First-principles data

rock-salt CdTe by LDA => cell volume 210.4 Å³, number of atoms in the cell 8
Zn₄Sn₂SiGeO₁₂ (R3, #146) by PBE => cell volume (hexagonal axes) 629.2 Å³, number of formula units Z 3, volume per atom 10.49 Å³